First-principles data

formula	space group	system	functional	remark	result
PbS3	No. 11	at a pressure of 1.5 GPa	r²SCAN+rVV10	-	lattice parameter a 5.506 Å; b-axis lattice constant 4.026 Å; unit cell dimension c 8.947 Å; density 5.287 g/cm³; mean nearest-neighbor separation 2.287 Å
Nb2CrPd9	No. 123	-	r²SCAN+SOC	-	mL(Nb) with spins along the c direction -0.008 μB; Nb orbital moment for magnetization along the a axis -0.009 μB
MgHg2ZnSe4	No. 160	with the lattice vectors of MgHg2ZnS4	HISS	without LO-TO splitting	ω_max(Γ) 365 cm-1
triclinic Ag₁₀Si₄O₁₃	P1̄	Sm replacing Ag, chemical potentials from equilibrium with the compound's decomposition products, position 2i, (x, y, z) = (0.21, 0.17, 0.56)	r²SCAN with HSE06 band edges	further charges may be stable	ΔHf (EF = E_VBM + Eg/2) 1.29 eV
Rb2Na3CuAs2	P63/mmc	-	r²SCAN+rVV10	-	minimum copper–arsenic bond distance d_min 2.26 Å; minimum sodium–copper bond distance d_min 3.01 Å; minimum sodium–arsenic bond distance d_min 3.05 Å; minimum rubidium–arsenic bond distance d_min 3.42 Å
La2NiN3	No. 71	-	r²SCAN	-	occupation n_5d per La atom 1.4; DOS-weighted average of E − EF over occupied La 5d states -2.28 eV; occupation n_4f per La atom 0.2; DOS-weighted average of E − EF over occupied La 4f states -1.55 eV; occupation n_3d per Ni atom 8.4; DOS-weighted average of E − EF over occupied Ni 3d states -2.52 eV
Cm(SO4)F	No. 62	-	r²SCAN	-	calculated smallest direct gap 4.80 eV
amorphous ZrO2 covered by crystalline HfZrN2, with 7 interfacial O atoms per nm²	-	-	r²SCAN with HSE06 band edges	a learned potential made the glass; doubtful	φBp 3.749 eV
L10 PdZn(101) surface	No. 123	terminated by PdZn over PdZn	r²SCAN	-	work function φ 4.73 eV
SrSn3Te4	No. 123	n-type conduction	HSE06+SOC	-	thermoelectric power (TEP) at 600 K with doping of 1e+18 per cubic centimetre -267 μV/K; thermoelectric power (TEP) at 600 K with doping of 1e+19 per cubic centimetre -216 μV/K; thermoelectric power (TEP) at 600 K with doping of 1e+20 per cubic centimetre -132 μV/K
CsC3ON3	No. 14	-	r²SCAN	-	mean net atomic charge of Cs from Bader analysis 0.91 e; mean net atomic charge of C from Bader analysis 0.86 e; mean net atomic charge of O from Bader analysis -0.59 e; mean net atomic charge of N from Bader analysis -0.96 e
Lu2WO6	No. 13	Lu_i defect	r²SCAN with HSE06 band edges	-	zero-phonon energy for hole capture at a centre of charge +2 3.42 eV; reorganisation energy λ for hole capture by a centre of charge +2 0.87 eV; average phonon energy for hole capture in charge state +2 73 meV; lower-bound estimate of the Huang–Rhys parameter S for hole trapping in charge state +2 11.9; classical hole capture barrier from the configuration coordinate diagram (initial charge +2) 1.87 eV; Eem (radiative h⁺ capture, initial charge +2) 2.55 eV